DFT results

Within DFT (r2SCAN), L21 Ru2VSi is found to have a unit cell volume of 205.0 Å³ and a number of atoms in the cell of 16. K3W4O13 (I4/mmm, no. 139) was studied in DFT (r2SCAN), where its cell volume (40 atoms) equals 512.4 Å³. Within MACE-MPA-0 (machine-learned potential), BaSr2Sn3O9 (P4/mmm, no. 123) is found to have a volume of the unit cell of 212.0 Å³, a number of formula units Z of 1 and a volume per atom of 14.13 Å³. Within DFT (r2SCAN), LiTaNb (Cmme, no. 67) is found to have a volume of the conventional unit cell of 667.1 Å³ and a number of atoms in the cell of 36.